[r²SCAN] Hf3SnCN (P-3m1): Hf 5d contribution to N(EF) in states per eV per Hf atom = 0.28, Sn 5s contribution to N(EF) in states per eV per Sn atom = 0.019, Sn 5p contribution to N(EF) in states per eV per Sn atom = 0.13, C 2p contribution to N(EF) in states per eV per C atom = 0.043, N 2p contribution to N(EF) in states per eV per N atom = 0.064
[HSE] AgAlSe2 (Pna21, #33), temperature: 300: component of the lattice thermal conductivity tensor along c at 300 K (DFT-HSE06, BTE) = 1.11 W/mK